First-principles data

crystal & symmetry & system & theory & remark & result \\
\hline
BaSi2O5 & Pnma & electrons & HSE06 with spin–orbit coupling & - & thermopower S with 1e+18 carriers/cm³ at 600 K -491 μV K⁻¹; thermopower S with 1e+19 carriers/cm³ at 600 K -296 μV K⁻¹; thermopower S with 1e+20 carriers/cm³ at 600 K -124 μV K⁻¹ \\
AuHoGe & P6$_3$mc & holes & r2SCAN with spin–orbit coupling & The undoped crystal's own electrons and holes change the coefficient by 10 μV/K or more up to 10²⁰ per cm³ at 300 K, up to 10²⁰ at 600 K and up to 10²⁰ at 900 K, and the second set's often at heavier doping and lower temperature too. Those values, of which some even have their sign reversed, hang on the overlap, and on giving electrons and holes the same relaxation time. r2SCAN can close a real gap. In the DFT code and without spin-orbit coupling, HSE06 gives these bands no gap & thermopower S with 1e+18 carriers/cm³ at 600 K -30 μV K⁻¹; thermopower S with 1e+19 carriers/cm³ at 600 K -28 μV K⁻¹; thermopower S with 1e+20 carriers/cm³ at 600 K -12 μV K⁻¹; thermopower S with 1e+21 carriers/cm³ at 600 K 34 μV K⁻¹ \\
InP$_5$ & Pmc2$_1$ & holes & r2SCAN with spin–orbit coupling & The undoped crystal's own electrons and holes change the coefficient by 10 μV/K or more up to 10¹⁸ per cm³ at 600 K and up to 10¹⁹ at 900 K, and the second set's often at heavier doping and lower temperature too. Those values hang on the gap, and on giving electrons and holes the same relaxation time. r2SCAN usually makes a gap too narrow. HSE06 gives these bands a gap of 0.90 eV & thermopower S with 1e+18 carriers/cm³ at 600 K 577 μV K⁻¹; thermopower S with 1e+19 carriers/cm³ at 600 K 433 μV K⁻¹; thermopower S with 1e+20 carriers/cm³ at 600 K 243 μV K⁻¹; thermopower S with 1e+21 carriers/cm³ at 600 K 97 μV K⁻¹ \\
CdAs$_2$ & I4$_1$22 & electrons & r2SCAN with spin–orbit coupling & The undoped crystal's own electrons and holes change the coefficient by 10 μV/K or more up to 10¹⁸ per cm³ at 900 K, and the second set's often at heavier doping and lower temperature too. Those values hang on the gap, and on giving electrons and holes the same relaxation time. r2SCAN usually makes a gap too narrow. HSE06 gives these bands a gap of 0.93 eV & thermopower S with 1e+18 carriers/cm³ at 600 K -456 μV K⁻¹; thermopower S with 1e+19 carriers/cm³ at 600 K -267 μV K⁻¹; thermopower S with 1e+20 carriers/cm³ at 600 K -109 μV K⁻¹ \\